{"formula": "MnHfTe4", "sg": "P2/m", "xc": "r²SCAN+rVV10", "elastic constant (C11) [GPa]": 68.8, "elastic constant (C12) [GPa]": 17.1, "elastic constant (C13) [GPa]": 20.2, "elastic constant (C22) [GPa]": 74.3, "elastic constant (C23) [GPa]": 19.9, "elastic constant (C33) [GPa]": 30.1}
{"formula": "LiLa(CN2)2", "sg": "P2_1/m", "xc": "r²SCAN", "hole mass (at 8° from the normal to the bc plane) [m_e]": 0.72, "hole mass (along b) [m_e]": 1.8, "hole mass (at 8° from c) [m_e]": 2.5}
{"formula": "MgAg3Ga3", "sg": "R-3", "xc": "r²SCAN", "formation energy [eV/atom]": -0.03}
{"formula": "FeVO3", "sg": "P2_1/c", "case": "start: HSE06", "xc": "spin-polarised G0W0 from HSE06 (with r²SCAN+U's spin-orbit coupling added)", "band gap by G0W0 from HSE06 with spin-orbit coupling [eV]": 1.67, "splitting of the conduction edge between the spins by G0W0 from HSE06 with spin-orbit coupling [eV]": 1.78, "margin from the conduction edge up to the lowest empty d level by G0W0 from HSE06 with spin-orbit coupling [eV]": 0.00}
{"formula": "HfCu2Ga2", "sg": "I4/mmm", "xc": "r²SCAN", "electrons per atom (filled shells, Ga 4p)": 2.7, "band centre from the Fermi level (filled shells, Ga 4p) [eV]": -3.31}
{"formula": "PtAg3", "sg": "Pm-3m", "case": "+1% [111] uniaxial strain", "xc": "HSEsol", "calculated band gap [eV]": 0.00}
{"formula": "Na4MgSi2Te6", "sg": "C2", "xc": "r²SCAN+rVV10", "energy above hull [meV/atom]": 0.0, "cohesive energy [eV/atom]": 3.17, "density [g/cm³]": 4.13, "formation energy with spin-orbit coupling [eV/atom]": -0.781}
{"formula": "Ag3CmS3", "sg": "R-3", "xc": "r²SCAN", "energy above hull [meV/atom]": 22, "cohesive energy [eV/atom]": 3.91, "density [g/cm³]": 7.17, "net moment [μB per formula unit]": 0.00, "formation energy with spin-orbit coupling [eV/atom]": -0.859}
{"formula": "Mg2SbN", "sg": "P6_3/mmc", "xc": "r²SCAN, from the Fermi surface", "mean plasma frequency [eV]": 6.49}
{"formula": "Zr2FeGe2", "sg": "C2/m", "xc": "r²SCAN", "volume [Å³/atom]": 17.3}
{"formula": "Ga6AlP6As", "sg": "R3m", "case": "P = 4 GPa", "xc": "HSE", "calculated smallest direct gap [eV]": 2.421}
{"formula": "Ra2Te3", "sg": "P-1", "xc": "r²SCAN+rVV10", "mean Bader charge (Ra) [e]": 1.45, "mean Bader charge (Te) [e]": -0.97}
{"formula": "CsAlSe3", "sg": "Cc", "case": "biaxial ε_∥ = +1.6%, (001) plane", "xc": "r²SCAN", "lowest optical phonon at the zone centre (negative if imaginary) [cm⁻¹]": 25.35}
{"formula": "Cu5Au4Zn", "sg": "C2/m", "xc": "r²SCAN", "absorption of a small sphere in water (400 to 700 nm) [μm²/μm³]": 29, "absorption of a small sphere in water (700 to 1350 nm) [μm²/μm³]": 1.2}
{"formula": "Mn3VS6", "sg": "R3", "xc": "r²SCAN with spin–orbit coupling", "orbital moments (spins along c, V) [μB]": -0.026, "orbital moments (spins along a, V) [μB]": -0.029}
{"formula": "Sr2AgPbCl8", "sg": "P-1", "xc": "HSE", "calculated least direct gap [eV]": 1.59, "calculated band gap with spin-orbit coupling [eV]": 1.52}